DFT results

RPBE gives the (001) face of Pd$_{2}$IrSbTe$_{2}$ (Pnma, No. 62) (remark: on the first side of (001), next to Ir and Pd) a RPBE dissociative adsorption energy of H$_{2}$ (adjacent fragments) of -0.03 eV.